First-principles data

formula; symmetry; system; method; median free path (heat carriers) [nm]; median speed (heat carriers) [km/s]; median lifetime (heat carriers) [ps]
BaNdInO4; P21/c; 300 K; DFT-r2SCAN; 34; 2.5; 11
FeSbS; P21/c; at 300 K; DFT-r2SCAN; 120; 3.5; 32
Ca3BiTe; Cmce; 600 K; r2SCAN+rVV10; 14; 2.1; 6.2
Mg2TiSiN4; Pmn21; 600 K; DFT-r2SCAN; 56; 4.8; 11
Y2CuZnAs2O2; P-4m2; 600 K; DFT-r2SCAN; 2.9; 2.6; 1.4
NiAuF; Pmn21; 300 K; DFT-r2SCAN; 6.3; 1.5; 4.6
B19 WIr; -; 300 K; DFT-r2SCAN; 59; 1.7; 36
Ca2BiVO6; Cmc21; 300 K; DFT-r2SCAN; 16; 2.4; 6.4
RbLa2NbO6; C2/m; at 600 K; DFT-r2SCAN; 16; 2.6; 5.3
monoclinic CuNb2O6; P21/c; at 300 K; DFT-r2SCAN; 24; 2.7; 8.4
Cu2ZnSiTe2Se2; Fmm2; 600 K; DFT-r2SCAN; 52; 2.1; 20
hexagonal diamond silicon; -; 300 K; DFT-r2SCAN; 310; 4.8; 66
BaMg2Ga2N4; Cm; 600 K; DFT-r2SCAN; 35; 3.3; 9.0
SnRuSbO6; P42nm; 300 K; DFT-r2SCAN; 100; 3.6; 24
BiInGa2S6; C2/c; 300 K; DFT-r2SCAN; 50; 2.1; 20
MnTeSe4; C2/m; 300 K; r2SCAN+rVV10; 30; 2.0; 12